DFT results

Compound & Symmetry & System & Method & Remark & Result \\
\hline
hexagonal Pb2BaCl6 & P-62m & - & r2SCAN+rVV10 & - & magnetic moment 0.00 μ_B/atom \\
tetragonal Cd2CaGe2 & I4/mmm & element: Ca & PET-MAD, harmonic, on a structure that the potential relaxed and DFT didn't & - & rms displacement of Ca along one axis at 298 K from a machine-learned potential 0.148 Å \\
cubic NiHfGe & F-43m & - & GW (G0W0@PBEsol) & - & calculated direct gap E_g,dir 1.896 eV \\
cubic Ir2GeSi & Fm-3m & - & GGA-PBE & - & density of electronic states g(E) within roughly 0.2 eV on either side of the Fermi level 1.160 states/eV per atom; Fermi velocity averaged over the Fermi surface 3.194 10⁵ m/s; maximum atom-resolved spin moment 0.000 Bohr magnetons \\
hexagonal Ga2InNi3 & P6/mmm & - & r²SCAN & - & D_calc 8.06 g cm⁻³; signed distance to the hull of all other phases (positive above) -1 meV/atom; atomization energy per atom 4.02 eV/atom; D(E_F) 0.45 per eV per atom \\
ZrNbP & P-62m & - & r²SCAN & - & D_calc 6.99 g cm⁻³; signed distance to the hull of all other phases (positive above) 132 meV/atom; atomization energy per atom 6.23 eV/atom; D(E_F) 0.96 per eV per atom \\
GaIn2 & Fm-3m & on the lattice of PtIn2 & GGA-PBE & doubtful & Fermi velocity averaged over the Fermi surface 12.40 10⁵ m/s \\
cubic AgSc3N & Pm-3m & - & PET-MAD-S 1.6 (machine-learned potential) & - & lowest Γ-point phonon frequency excluding acoustic modes (imaginary reported as negative) 135.9 cm-1 \\
monoclinic CdSb4 & P21/c & - & HSEsol & - & calculated bandgap 0.00 eV \\
gamma-Fe2SiO4 & - & - & r2SCAN+U & - & degree of spin polarisation of a current flowing in the best direction 0.0 %; largest altermagnetic band splitting 0.00 eV; avg. altermagnetic splitting ΔE_avg 0.000 eV \\
NbSb2 & C2/m & - & GGA-PBEsol & - & density of electronic states g(E) within roughly 0.2 eV on either side of the Fermi level 0.159 states/eV per atom; arithmetic mean of the Voigt and Reuss shear moduli 76.41 GPa; Young's modulus (Voigt–Reuss–Hill average) 185.7 GPa; Poisson's ratio from the Hill-averaged bulk and shear moduli 0.215; aggregate compressional wave velocity V_P 5.005 km/s; polycrystalline transverse sound velocity 3.015 km/s \\
TiTaO4 & Pmn21 & +1% biaxial strain in the (100) plane & GGA-PBE & - & mean atomic volume 11.6 Å3/atom \\